TiNiPtAl in F-43m / DFT (r2SCAN) / wavelength of the dip in reflectivity 660 nm / dip reflectance 38 %
Y<sub>3</sub>Mg<sub>3</sub>RhCu<sub>2</sub> in P-62m / DFT (r2SCAN) / wavelength of the dip in reflectivity 420 nm / dip reflectance 45 %
Sc6BiSb3As2 in C2/m / DFT (r2SCAN) / wavelength of the dip in reflectivity 540 nm / dip reflectance 41 %
PrSbTe in P4/nmm / r2SCAN+rVV10 / wavelength of the dip in reflectivity 570 nm / dip reflectance 27 %
Ba2Ni2Au in Immm / DFT (r2SCAN) / wavelength of the dip in reflectivity 390 nm / dip reflectance 46 %
Ca<sub>6</sub>In<sub>2</sub>ON in Fm-3m / DFT (r2SCAN) / wavelength of the dip in reflectivity 740 nm / dip reflectance 11 %
BaIn<sub>5</sub> in Cmmm / DFT (r2SCAN) / wavelength of the dip in reflectivity 440 nm / dip reflectance 70 %
Ag<sub>3</sub>ZnGa in C2/m / DFT (r2SCAN) / wavelength of the dip in reflectivity 700 nm / dip reflectance 68 %